monoclinic TlInV4O9 (C2/m) by PBE+U -> cell volume (Z = 4) 852.0 Å³
monoclinic Tb2Ir2Sn (C2/c) by DFT (r2SCAN) -> cell volume 431.6 Å³, number of formula units Z 4, volume per atom 21.58 Å³
tetragonal RbLi5O3 (P4/mmm) by DFT (PBE) -> cell volume (9 atoms) 101.2 Å³
HfTaF6 (Fm-3m) by DFT (r2SCAN) (remark: doubtful: a missing or small moment may come from starting with too little spin, or none) -> cell volume (Z = 4) 559.7 Å³
tetragonal Ta5W4Al (P4/mmm) by r2SCAN+D3(BJ)-ATM -> cell volume (Z = 1) 166.6 Å³
CsAuC2 (P42/mmc) by DFT (r2SCAN) -> cell volume (8 atoms) 238.5 Å³
cubic SrPtGe (P213) by DFT (PBEsol) -> cell volume (12 atoms) 285.8 Å³, volume per atom 23.82 Å³
cubic cesium lithium chromate (F-43m) by DFT (r2SCAN) -> cell volume 534.2 Å³, number of atoms in the cell 28
rhombohedral HfZrCN (R3m) by DFT (PBE) -> cell volume (hexagonal axes, Z = 3) 148.8 Å³
hexagonal zirconium monoxide (P-62m) by hybrid DFT (HSE06) -> cell volume (Z = 3) 76.14 Å³, volume per atom 12.69 Å³
monoclinic Mg2CrWO6 (P21/c) by r2SCAN+U -> cell volume 202.0 Å³, number of formula units Z 2
trigonal Ni2AuInSb (P3m1) by MACE-MPA-0 (machine-learned potential) -> cell volume (5 atoms) 87.34 Å³
cubic KBa4V3O12 (Im-3m) by PBE+U -> cell volume 564.8 Å³, number of atoms in the cell 40
MgHgSi2P4 (I-4) by PET-OMat-S (machine-learned potential) -> cell volume 342.6 Å³, number of atoms in the cell 16
CeTl2Sn (P4/mmm) by DFT (r2SCAN) -> cell volume 110.4 Å³, number of formula units Z 1, volume per atom 27.61 Å³
hcp In (P63/mmc) by DFT (r2SCAN) -> cell volume (2 atoms) 53.07 Å³